DFT results

According to LAK, a N$_{\mathrm{O}}$ center (next to 2 Mg and 2 Ti) in TiZrMgO$_5$ (space group #38) (5% N) has a net spin magnetization integrated over the cell of 1 Bohr magnetons and a maximum local spin moment of 0.567 Bohr magnetons. According to DFT (PBEsol), Zn substituting for Co (4-fold site) in Co3O4 (space group Fd-3m) (1 in 12) has a net spin magnetization integrated over the cell of 3 Bohr magnetons and a maximum local spin moment of 2.217 Bohr magnetons. According to DFT (PBEsol), a C$_{\mathrm{N}}$ center (site 1 of 2) in β-silicon nitride (1 in 16) has a net spin magnetization integrated over the cell of 1 Bohr magnetons and a maximum local spin moment of 0.222 Bohr magnetons. According to LAK, a v$_{\mathrm{Mg}}^{0}$ center (4-fold site) in Ti$_3$Mg$_2$O$_8$ (space group #186) (26-atom cell) has a net spin magnetization integrated over the cell of 2 Bohr magnetons and a maximum local spin moment of 0.584 Bohr magnetons. According to DFT-LDA, an In$_{\mathrm{Si}}$ center in nickel orthosilicate (space group #227) (1 in 4) (remark: doubtful: the moment doesn't fit the electron count, so bands are partly filled on this k-mesh) has a net spin magnetization integrated over the cell of 15.12 Bohr magnetons and a maximum local spin moment of 1.515 Bohr magnetons. At the AM05 level, a neutral Ga vacancy defect in In2GaAlO6 (space group R3) (40 atoms per supercell) shows a net spin magnetization integrated over the cell of 3 Bohr magnetons and a maximum local spin moment of 0.413 Bohr magnetons. At the DFT-LDA level, a Si$_{\mathrm{P}}$ center in a sheet of Fe$_2$PCl (25% Si) (remark: doubtful: differences from other cells or methods may come from unequal k-meshes, smearings or other settings) shows a net spin magnetization integrated over the cell of 16.25 Bohr magnetons and a maximum local spin moment of 1.989 Bohr magnetons. At the DFT (PBE) level, an As$_{\mathrm{Te}}$ center (site 2 of 4) in a sheet of BiSbSeTe$_2$ (1 in 8) (remark: doubtful) shows a net spin magnetization integrated over the cell of 1 Bohr magnetons. According to PW91, a Sn$_{\mathrm{i}}^{0}$ center in SnTiSe$_4$ (space group #156) (24-atom cell) (remark: doubtful) has a net spin magnetization integrated over the cell of 0.016 Bohr magnetons. At the PBE+D3(BJ) level, Bi substituting for S (site 2 of 6) in Sn2S3Se (space group P3m1) (5.56% Bi) shows a net spin magnetization integrated over the cell of 1.096 Bohr magnetons and a maximum local spin moment of 0.171 Bohr magnetons. According to DFT (PBEsol), a Se$_{\mathrm{S}}$ center in manganese sulfide (space group #166) (1 in 14) has a net spin magnetization integrated over the cell of 0.000 Bohr magnetons and a maximum local spin moment of 3.946 Bohr magnetons. At the DFT (r2SCAN) level, a Zn$_{\mathrm{Ga}}$ center (site 1 of 3) in AlGa$_3$O$_6$ (space group #146) (1 in 12) shows a net spin magnetization integrated over the cell of 1 Bohr magnetons and a maximum local spin moment of 0.130 Bohr magnetons. According to DFT-LDA, P substituting for Se (site 3 of 3) in a sheet of W2MoS3Se3 (16.7% P) (remark: doubtful) has a net spin magnetization integrated over the cell of 0.004 Bohr magnetons and a maximum local spin moment of 0.001 Bohr magnetons. According to DFT (PBEsol), a neutral In vacancy (site 2 of 2) in InAl2N3 (space group P3m1) (36-atom cell) (remark: doubtful: the moment doesn't fit the electron count, so bands are partly filled on this k-mesh) has a net spin magnetization integrated over the cell of 2.07 Bohr magnetons and a maximum local spin moment of 0.418 Bohr magnetons. According to DFT (r2SCAN), a v$_{\mathrm{Cl}}^{0}$ center in potassium chloride (space group #71) (under -1% of biaxial strain in the (110) plane, 32-atom cell) has a net spin magnetization integrated over the cell of 1 Bohr magnetons and a maximum local spin moment of 0.017 Bohr magnetons. At the PBE+D3(BJ) level, a P$_{\mathrm{Se}}$ center (site 2 of 2) in Ga$_3$InSe$_2$S$_2$ (space group #156) (1 in 8) (remark: doubtful) shows a net spin magnetization integrated over the cell of 0.220 Bohr magnetons and a maximum local spin moment of 0.029 Bohr magnetons.